Computed values

| Compound | Symmetry | Case | Theory | Remark | Result |
|---|---|---|---|---|---|
| Au4 Pd3 Zr1 | Immm, #71 | - | r²SCAN | - | resistivity times mean free path along worst axis 33.5 ×10⁻¹⁶ Ω m² |
| B1 Fe1 | P-6m2, #187 | +1.5% [1-100] uniaxial strain, lateral dimensions fixed | HSE06 | - | density of states within about 0.2 eV of the Fermi level 0.279 states/eV per atom; mean Fermi velocity 5.606 10⁵ m/s; energy relative to the unstrained cell 2.986 meV/atom; uniaxial stress, positive in tension 7.998 GPa |
| In2 Ni3 Ti1 | P4/mmm, #123 | - | LDA | doubtful: it includes the strain energy of another functional's geometry | formation energy -0.28 eV/atom |
| Au4 Pt1 Zn5 | P4/mmm, #123 | - | r²SCAN | elastically unstable | elastic constant (C11) 143 GPa; elastic constant (C12) 148 GPa; elastic constant (C13) 143 GPa; elastic constant (C33) 144 GPa; elastic constant (C44) 55.5 GPa; elastic constant (C66) 53.2 GPa |
| B4 Mo1 Tc1 | Pmmn, #59 | - | r²SCAN | - | shear modulus 254 GPa; Young's modulus 597 GPa |
| C6HN2OS4 | Fdd2, #43 | - | r2SCAN+rVV10 | - | reflectance (450 nm) 17 %; reflectance (550 nm) 28 %; reflectance (633 nm) 34 %; reflectance (650 nm) 34 % |
| Im-3m Mo(110) on Pnma YAlO3(001) | - | - | r2SCAN+rVV10 with HSE06 band edges | this method failed a lab check: a barrier's change between two metals on one substrate | electron barrier 3.24 eV; hole barrier 4.12 eV |
| K2 Np1 Te3 | C2/m, #12 | - | r2SCAN+rVV10 | - | distance to the next valence band of its spin 0.00 eV |
| Mg2 O3 Zn1 | I4/mmm, #139 | +1.2% axial strain in the [110] direction | AM05 | - | energy relative to the unstrained cell 0.877 meV/atom; uniaxial stress, positive in tension 2.430 GPa |
| Ca3 Cl8 Mn1 | R-3m, #166 | - | r2SCAN+U+rVV10 | - | electrons per atom (filled shells, Mn 3d) 5.2; band centre from the valence band top (filled shells, Mn 3d) -2.67 eV; electrons per atom (filled shells, Cl 3p) 5.7; band centre from the valence band top (filled shells, Cl 3p) -2.03 eV |
| Al1 Ni3 Ta2 | P63/mmc, #194 | - | r²SCAN | - | absorption of a small sphere in water (400 to 700 nm) 13 μm²/μm³; absorption of a small sphere in water (700 to 1350 nm) 4.5 μm²/μm³ |
| Sr4Bi2O | P21/m | - | r2SCAN+SOC | The undoped crystal's own electrons and holes change the coefficient by 10 μV/K or more up to 10¹⁹ per cm³ at 600 K and up to 10²⁰ at 900 K, and the second set's often at heavier doping and lower temperature too. Those values, of which some even have their sign reversed, hang on the gap, and on giving electrons and holes the same relaxation time. r2SCAN usually makes a gap too narrow. HSE06 gives these bands a gap of 0.14 eV | undoped Seebeck coefficient (third, 300 K) -198 μV/K; undoped Seebeck coefficient (third, 600 K) 6 μV/K; undoped Seebeck coefficient (third, 900 K) 80 μV/K |
| LiCuZn4Al2O8 | Pm | (320) surface | r²SCAN | - | surface energy 0.99 J/m2 |
| Hg2 S4 Si1 | I-4, #82 | neutral S vacancy (V_S), 35 atoms/cell | PBEsol | - | calculated widest gap near the Fermi level 1.466 eV; calculated gap between filled and empty levels 1.466 eV |
| S2 Se4 Sn3 | P-3m1, #164 | - | r2SCAN+rVV10 | - | volume 25.2 Å³/atom |
| Hf2 Pt3 Sc1 | Pmmn, #59 | - | r²SCAN | - | wavelength (dip in reflectance) 400 nm; reflectance (dip in reflectance) 26 % |
| Mo1 Ni3 Pt1 | P-1, #2 | - | r²SCAN | - | magnetisation 0.20 T; spin polarisation at Fermi level -38 % |
| FeSn2F6 | P-1 | - | r2SCAN+U+rVV10 | - | isochoric specific heat at 298 K 0.499 J/(g K) |
| In1 Ir2 Mg2 Rh1 Y3 | Amm2, #38 | - | r²SCAN | - | unscreened plasma energy of free electrons 3.27 eV; least unscreened plasma energy over polarisations 2.90 eV; lowest plasmon 13.36 eV; plasmonic quality −ε1/ε2 at 633 nm 0.12; sunlight absorbed by an opaque piece 40 %; daylight through a 10 nm film 23 % |
| Cs1 I2 In1 | P21/c, #14 | - | r2SCAN+rVV10 | - | bulk modulus 11 GPa |
| Ca2(PO4)Cl | Pbcm | electrons | r2SCAN+SOC | - | Seebeck coefficient at 600 K (doping 1e+18 per cm³) -509 μV/K; Seebeck coefficient at 600 K (doping 1e+19 per cm³) -314 μV/K; Seebeck coefficient at 600 K (doping 1e+20 per cm³) -137 μV/K; Seebeck coefficient at 600 K (doping 1e+21 per cm³) -42 μV/K |
| Ba6 Bi2 P1 Se1 | P21/c, #14 | - | r2SCAN+rVV10 | - | net spin moment (with spin-orbit coupling) 0.96 μB per formula unit |
| Ga1 Pa1 Zn1 | P63/mmc, #194 | (10-10) surface plane | r²SCAN | - | work function 4.44 eV |
| Ir1 Sb1 | P63/mmc, #194 | - | r²SCAN | - | plasma frequency 6.65 eV; rms Fermi velocity 8.62 ×10⁵ m/s; resistivity times mean free path 9.89 ×10⁻¹⁶ Ω m²; lowest plasma frequency 6.29 eV; highest plasma frequency 6.83 eV; resistivity times mean free path along best axis 9.67 ×10⁻¹⁶ Ω m² |
| Br1 Cl8 K2 | P-1, #2 | - | r2SCAN+rVV10 shifted to the HSE06 gap | - | calculated onset above band gap 0.02 eV; onset of direct absorption at 10 per μm 0.94 eV; efficiency of an ideal solar cell 0.5 μm thick by direct absorption 27.0 % |
| Ti2Rh2Au | P4/mbm | - | r²SCAN | - | states at Fermi level with spin-orbit coupling 0.65 per eV per atom |
| N2 O1 Sr4 | Pnma, #62 | - | r²SCAN | - | magnetic moment 0.00 μB/atom |
| La3 O24 Y13 | C2, #5 | - | r²SCAN | - | rms displacement along one axis at 0 K (La) 0.032 Å; rms displacement along one axis at 0 K (Y) 0.034 Å; rms displacement along one axis at 0 K (O) 0.056 Å |
| Ga1 I6 U1 | C2/m, #12 | - | r2SCAN+rVV10 | - | hole mass (at 4° from a) 1.5 m_e; hole mass (at 4° from the normal to the ab plane) 2.0 m_e; hole mass (along b) 7.8 m_e |
| Bi1 Ca2 Mg1 Sb1 | Cmc21, #36 | - | r2SCAN+SOC | - | hole mass (harmonic mean over directions) 0.170 m_e |
| amorphous Al0.6Zr0.4O1.03N0.44 on 4H-SiC | - | - | r²SCAN | a learned potential made the glass | insulator density 4.03 g/cm³; insulator's optical permittivity 4.12 |
| Au2 Sb1 | P63/mmc, #194 | - | HSE06 | - | density of states within about 0.2 eV of the Fermi level 0.271 states/eV per atom |